DFT results

1. BaSr2RuO5 in Imm2: r2SCAN (remark: another spin order may be lower) net magnetic moment per formula unit 0.77 μB
2. lithium calcium germanate (Li2CaGeO4) in I-42m: r2SCAN magnetic moment 0.00 μB per formula unit
3. LaMn2P2 in I4/mmm: r2SCAN total magnetic moment 0.00 μB/formula unit
4. Rb2ReClF5 in I4mm: r2SCAN total spin moment 0.00 μB/formula unit
5. FrLaO2 in P3121: HSE06 magnetic moment 0.00 μB/formula unit
6. Zr4InN2 in Cmcm: r2SCAN total magnetic moment per formula unit 0.00 μB
7. CrIrZn4 in C2/m: PBEsol (remark: not the ground state) total magnetic moment per formula unit 0.00 μB
8. K2LiCoF6 in Fm-3m: r2SCAN+U magnetic moment 0.00 μB/formula unit
9. PdNi5 in P-3m1: r2SCAN (remark: another spin order may be lower) magnetic moment 4.08 μB per formula unit
10. InGaAl2Sb4 in I-4: r2SCAN+rVV10 magnetic moment per formula unit 0.00 μB
11. CaMg3O4 in Cmmm: r2SCAN magnetic moment 0.00 μB/formula unit
12. filled skutterudite LaFe4Sb12: BLYP total spin moment 0.99 μB per formula unit
13. Ta5Co in P2/m: LDA magnetic moment 0.49 μB per formula unit
14. CuTaF8 in P21: r2SCAN+rVV10 magnetic moment 0.00 μB per formula unit
15. LaYO3 in C2/m: PBEsol magnetic moment per formula unit 0.00 μB
16. Mn2Ga5 in P4/mbm: PBE net moment 4.39 μB/formula unit
17. LaNiPb in P-6m2: r2SCAN total magnetic moment 0.00 μB per formula unit
18. CoCu2Sn in P-6m2: rSCAN (remark: not the ground state; doubtful: the run may have ended in a false, metastable or unconverged electronic or spin state) magnetic moment per formula unit 1.88 μB
19. K2Li3FeO4 in P2_1/c: r2SCAN net moment 0.00 μB per formula unit
20. Zr3Te2 in I4/mmm: LDA magnetic moment per formula unit 0.00 μB
21. K4MgBr6 in R-3c: r2SCAN+rVV10 net magnetic moment 0.00 μB/formula unit
22. Cu2Cd2O5 in I4_1/amd: r2SCAN total spin moment 0.00 μB per formula unit
23. CuNiF6 in P-1: HSE06 magnetic moment 1.00 μB/formula unit
24. silver telluride (Ag2Te) in Pnma: r2SCAN net magnetic moment 0.00 μB/formula unit
25. NdNiSb in P63mc: r2SCAN (remark: 4f moments left out) net moment 0.00 μB/formula unit
26. IrB3S3 in R3m: r2SCAN magnetic moment 0.00 μB per formula unit
27. K2PtBi in Amm2: r2SCAN magnetic moment 0.3 μB/formula unit
28. CsCrSn3O8 in Cm: PBE+U (remark: another spin order may be lower) total spin moment 3.00 μB/formula unit
29. Ti2VMnAs2 in P-4m2: r2SCAN net magnetic moment 0.00 μB per formula unit
30. Tl2TeI6 in P4/mnc: r2SCAN+rVV10 total magnetic moment 0.00 μB per formula unit
31. Bi2O2S in Pnnm: HSE06 magnetic moment 0.00 μB per formula unit
32. Mn3F8·12H2O in P-1: r2SCAN+U+rVV10 magnetic moment 13.00 μB per formula unit